First-principles data

Task: estimate the r2SCAN shifted to the HSE06 gap result for CuTcF7 in C2/c.
Answer: static refractive index n(0) 1.68, ε∞ 2.82, n(589 nm) 1.76, zero-frequency electronic birefringence Δn(0) 0.101, Δn at 589 nm 0.146 and direct absorption edge (α = 1 μm⁻¹) 2.52 eV